First-principles data

Crystal; Space group; Functional; Result
InSc3O6 (indium scandium oxide); Cm; DFT-PBE; conventional cell volume (Z = 2) 254.6 Å³
H2CdGeO4; Pm; DFT-PBEsol; "conventional cell volume (Z = 1) 71.34 Å³; volume per atom 8.917 Å³"
Y2ZrO5; C2/c; DFT-PBEsol; "conventional cell volume 449.4 Å³; number of atoms in the cell 32"
Zr4CsSi4Te4; Cmmm; r2SCAN+rVV10; conventional cell volume (26 atoms) 697.1 Å³
TiMoTaC3 (titanium molybdenum tantalum carbide); C2/c; DFT-PBEsol; conventional cell volume (24 atoms) 247.9 Å³
KBi2CuS4 (potassium bismuth copper sulfide); Cmc2_1; r2SCAN+rVV10; conventional cell volume (32 atoms) 775.0 Å³
Pb3Ge2Sn; Imm2; DFT-r2SCAN; conventional cell volume (Z = 2) 409.0 Å³
MoPt4 intermetallic; I4/m; BLYP; conventional cell volume (10 atoms) 164.6 Å³
LuAgO2 (lutetium silver oxide); P6_3/mmc; r2SCANh; conventional cell volume (8 atoms) 124.6 Å³
CsFeF6; R-3m; HISS; conventional cell volume (hexagonal axes, Z = 3) 433.0 Å³
AlSi2Se6; I-42d; r2SCAN+rVV10; conventional cell volume (36 atoms) 904.3 Å³
Sn2PbMg3Se6 (tin lead magnesium selenide); C2/m; DFT-PBE; "conventional cell volume 597.4 Å³; number of atoms in the cell 24"
Sr2GaNbO6; I4/m; DFT-PBEsol; "conventional cell volume 243.6 Å³; number of formula units Z 2; volume per atom 12.18 Å³"
ZrC (zirconium carbide); P6_3/mmc; PET-MAD-S 1.6 (machine-learned potential); "conventional cell volume 62.38 Å³; number of formula units Z 2"
orthorhombic CoSe2; Pnnm; DFT-r2SCAN; "conventional cell volume 104.4 Å³; number of formula units Z 2; volume per atom 17.40 Å³"
LaSmThAl6 intermetallic; R3m; DFT-r2SCAN; conventional cell volume (hexagonal axes, Z = 3) 623.4 Å³
ThFe10Ge2 (thorium iron germanide); Immm; DFT-r2SCAN; "conventional cell volume 355.7 Å³; number of atoms in the cell 26"
Cu6P3As; R-3m; DFT-PBEsol; conventional cell volume (hexagonal axes, 30 atoms) 462.1 Å³
Hf4Nb4ZnIn intermetallic; Cmmm; DFT-HSE06; "conventional cell volume (20 atoms) 394.6 Å³; volume per atom 19.73 Å³"
TiIrPtAu intermetallic; Pmmm; PET-OMat-S (machine-learned potential); conventional cell volume (4 atoms) 62.32 Å³
Ag2HfWO6 (silver hafnium tungsten oxide); C2; PET-OMat-S (machine-learned potential); "conventional cell volume (Z = 2) 337.6 Å³; volume per atom 16.88 Å³"
MnTiF6 (manganese titanium fluoride); Fm-3m; PET-OMat-S (machine-learned potential); "conventional cell volume 518.4 Å³; number of atoms in the cell 32"
Pd4Pt3Ga intermetallic; C2/m; DFT-r2SCAN; "conventional cell volume 238.6 Å³; number of atoms in the cell 16"
CaHOF; Pmn2_1; SevenNet-0 (machine-learned potential); "conventional cell volume 100.5 Å³; number of formula units Z 2; volume per atom 12.57 Å³"